First-principles data

B3LYP run on rock-salt CsH [Fm-3m, cubic] finished: elastic stiffness constant C33 = 19.4 GPa, elastic stiffness constant C44 = 6.1 GPa, elastic stiffness constant C66 = 6.1 GPa